DFT results

* 9R lithium metal, +1.12% [11-20]/[0001] shear strain: AM05 density of states within about 0.2 eV of the Fermi energy 0.502 states/eV per atom, mean carrier speed at the Fermi energy 7.710 10⁵ m/s